Compound; Space group; Theory; Result
Al2 Co1 Cu1 Ni1; P3m1; PBEsol; E_f -0.3 eV/atom
MnIn2Se3S; P1; r2SCAN+rVV10; "distance to the convex hull 24 meV/atom; crystal binding energy relative to isolated atoms 3.62 eV/atom; volumetric mass density 4.89 g cm⁻³"
zincblende GeSi; F-43m; HSE06+D3; net magnetization 0.0 μB/atom
TiO2(100) (P42/mnm) with a rhombohedral ScBO3(10-14) overlayer; -; r2SCAN+rVV10; "ideal work of separation 0.98 J/m^2; closest atomic contact across the interface 1.98 Å; interfacial dipole energy -0.04 eV"
In2 Ti1; I41/amd; r²SCAN; bulk elastic modulus 87 GPa
B2 In2 Rh6 Sn3; P-62m; r²SCAN; "optical absorption per unit volume of a small spherical particle in water between 400 and 700 nm 16 μm²/μm³; optical absorption per unit volume of a small spherical particle in water between 700 and 1350 nm 5.7 μm²/μm³"
Ag2 Cl3 Li1; Cmcm; revTPSS; "reciprocal of the direction-averaged inverse hole effective mass 0.720 m0; 50th-percentile optical transition energy 7.972 eV; energy relative to the I4/mmm ordering -4.719 meV/atom"
Bi3 Cl7 Se1; P3m1; r2SCAN+rVV10; "vacuum level shift ΔE_vac across the layer 0.19 eV; geometric thickness of one layer (without vdW radii) 3.38 Å; single-layer strain on separation from the parent crystal 0.3 %; bulk interlayer spacing 6.05 Å; shortest interlayer contact 3.65 Å"